[r2SCAN meta-GGA] Sc2SiO4(CO3) (P-1): unit cell volume = 222.2 Å³, number of formula units Z = 2